Simulation summary

With r²SCAN, we obtain for a neutral phosphorus vacancy (V(P)) in orthorhombic InPO4 (Pnma) (phosphorus chemical potential at its upper limit) a ΔEf without atomic relaxation of 16.54 eV and a ΔM_net of 1 μB.
Calculations on a neutral Ca vacancy in SrCaSi (Pnma) (Ca-rich) with r²SCAN yield a ΔEf without atomic relaxation of 3.16 eV.